Calculated properties

Task: estimate the PET-OMAD-S+D3(BJ) (machine-learned potential) result for AgAl2In3Se8 in P-4.
Answer: cell volume V (Z = 1) 347.2 Å³